Computed values

HSE06 gives HfIn6 in Fm-3m, #225 a volume of the conventional unit cell of 699.5 Å³ and a number of formula units Z of 4.

rVV10 gives TiSeTe in P-3m1, #164 a volume of the conventional unit cell (Z = 2) of 150.2 Å³.

rMS-RPBEl gives Ti2WCu in P4/mmm, #123 a volume of the conventional unit cell of 61.03 Å³ and a number of formula units Z of 1.

r2SCAN+rVV10 predicts that BiTaSe2 in P-6m2, #187 has a volume of the conventional unit cell (4 atoms) of 95.64 Å³.

MEAM (force field) gives B2 NiMn a volume of the conventional unit cell (Z = 1) of 23.36 Å³.

Stillinger-Weber (force field) predicts that ordered HgS0.5Se0.5 in P3m1, #156 has a volume of the conventional unit cell (4 atoms) of 106.3 Å³ and a volume per atom of 26.57 Å³.

r²SCAN gives TaAlB4 in Immm, #71 a volume of the conventional unit cell (Z = 2) of 106.2 Å³.

PBEsol predicts that Zr12Cu3Ni in I4/mmm, #139 has a volume of the conventional unit cell of 620.2 Å³ and a number of atoms in the cell of 32.